Calculated properties

formula, space group, theory, remark, result
InScZnO4, R3m, GGA-PBEsol, -, "unit cell volume (hexagonal axes, Z = 3) 262.7 Å³"
lutetium gallium aluminum oxide (LuGa₂AlO₆), "R3, No. 146", MACE-MPA-0+D3(BJ) (machine-learned potential), -, cell volume (hexagonal axes) 306.4 Å³; number of atoms in the cell 30
Al2SiO4(OH)2, Pnma, GGA-PBEsol, -, cell volume (44 atoms) 358.2 Å³
chalcopyrite CdSiP₂, -, LDA, -, cell volume (16 atoms) 328.3 Å³
PbFAt, "P4/nmm, No. 129", r2SCAN+rVV10, -, unit-cell volume 167.1 Å³; number of atoms in the cell 6
titanium nitride (Ti₃N₄), "R3̄m, No. 166", vdW-DF-cx, -, conventional cell volume (hexagonal axes) 207.0 Å³; number of atoms in the cell 21; volume per atom 9.856 Å³
Co2NiSi6, Fmmm, GFN1-xTB (tight binding), -, conventional cell volume (36 atoms) 503.7 Å³
RbLiTe, P4/nmm, GGA-PBEsol, -, unit cell volume (6 atoms) 187.8 Å³
calcium bismuth oxide (CaBi₂O₄), "C2/c, No. 15", HSE06, -, unit-cell volume 2044 Å³; number of atoms in the cell 112
GeRuO₄, "I4₁md, No. 109", r²SCAN, -, unit-cell volume (24 atoms) 239.0 Å³
potassium copper osmium oxide (K₂Cu₂OsO₆), "R3̄m, No. 166", r²SCAN, -, conventional cell volume (hexagonal axes) 459.4 Å³; number of formula units Z 3
Na₃Sr₃AsSb₂, "P6̄2m, No. 189", r²SCAN, -, volume of the conventional unit cell 274.1 Å³; number of formula units Z 1; volume per atom 30.45 Å³
Mg-Lu-Au-Zn compound MgLuAu₂Zn₂, "P3̄m1, No. 164", GGA-PBEsol, -, unit-cell volume (6 atoms) 107.6 Å³
cadmium manganese iridium oxide (CdMnIrO₆), "P3̄1c, No. 163", r²SCAN, -, unit cell volume 210.1 Å³; number of atoms in the cell 18
BeSiN₂, "Pca2₁, No. 29", r²SCAN, -, volume of the unit cell (Z = 4) 138.1 Å³
cadmium tin arsenide (CdSnAs₂), "Fdd2, No. 43", r²SCAN, -, cell volume V (Z = 8) 908.8 Å³
Zr3SnO8, Immm, HSE06, -, cell volume V 302.9 Å³; number of atoms in the cell 24
La4CdNiO4, Cmmm, PET-OMat-S (machine-learned potential), -, unit cell volume 440.6 Å³; number of atoms in the cell 20; volume per atom 22.03 Å³
Sr-Ca-Al compound Sr₂CaAl, "P4/mmm, No. 123", OFR2, -, cell volume 154.5 Å³; number of formula units Z 1; volume per atom 38.63 Å³
Ta₂V₂GeSi, "P4mm, No. 99", GGA-PBEsol, -, cell volume 87.64 Å³; number of formula units Z 1
Sr2TiNbO6, P4/mmm, GGA-PBE, -, volume of the unit cell (Z = 1) 128.3 Å³; volume per atom 12.83 Å³
calcium zinc oxide (CaZnO₂), "Cm, No. 8", MACE-MPA-0 (machine-learned potential), -, unit cell volume 232.9 Å³; number of atoms in the cell 16
cesium rubidium silver arsenide (Cs₂RbAg₃As₂), "R3̄m, No. 166", r²SCAN, -, unit cell volume (hexagonal axes) 788.0 Å³; number of formula units Z 3
calcium zinc antimonide (CaZn₂Sb₂), "P3̄m1, No. 164", GGA-PBEsol, -, unit cell volume (Z = 1) 124.1 Å³
Hg₂SO₄, "P2/c, No. 13", LAK, -, volume of the unit cell (Z = 2) 241.4 Å³
titanium carbide (TiC), "P6₃/mmc, No. 194", BLYP, -, unit cell volume (Z = 2) 44.85 Å³
TiAg2Al5, P4/mmm, r²SCAN, -, unit cell volume (8 atoms) 127.0 Å³
Sb₂Si₂O₇, "C2/m, No. 12", GGA-PBEsol, doubtful: it relaxed to a cell whose proportions differ from the given one's by over 8%, volume of the conventional unit cell 287.2 Å³; number of formula units Z 2
Mg2CdN2, I4/mmm, GGA-PBEsol, -, unit cell volume (Z = 2) 128.0 Å³
Mg₂Er Laves phase, -, GGA-PBEsol, -, cell volume 313.5 Å³; number of atoms in the cell 12
Cu-Zn-In compound Cu₂ZnIn, "Pnma, No. 62", r²SCAN, -, cell volume 233.9 Å³; number of formula units Z 4; volume per atom 14.62 Å³
Ta-Ti-Co compound TaTi₂Co₆, "C222, No. 21", r²SCAN, -, unit cell volume 226.2 Å³; number of atoms in the cell 18